Calculated properties

* CdSnTeO6 in P312: r2SCAN cell volume (Z = 1) 116.2 Å³
* Pd3WSe5 in R3: r2SCAN volume of the conventional unit cell (hexagonal axes, 27 atoms) 518.9 Å³, volume per atom 19.22 Å³
* cubic La2O3 in Ia-3: PBE conventional cell volume (80 atoms) 1486 Å³
* NaNbN2 in R-3m: r2SCAN volume of the conventional unit cell (hexagonal axes) 142.9 Å³, number of atoms in the cell 12, volume per atom 11.91 Å³
* ordered Al1.5Ga0.5O3 in Cm: AM05 unit cell volume (20 atoms) 196.9 Å³
* Hg3S2Te in P3m1: SevenNet-0 (machine-learned potential) unit-cell volume (6 atoms) 181.3 Å³, volume per atom 30.21 Å³
* Ra(OH)2·H2O in P2_1/m: r2SCAN cell volume V (16 atoms) 182.4 Å³, volume per atom 11.40 Å³
* Ba2ScAlS5 in Cmc21: r2SCAN+rVV10 unit cell volume 893.9 Å³, number of formula units Z 4